With GGA-PBEsol, we obtain for Hf2MoPd (Fm-3m) a volume of the unit cell (16 atoms) of 278.5 Å³ and a volume per atom of 17.41 Å³.